## BaYNaSe3 [Cmcm]
PBEsol results
unit cell volume (Z = 4): 653.2 Å³